Computed values

In2PAs in P-4m2 by r²SCAN => unit cell volume 108.3 Å³, number of formula units Z 1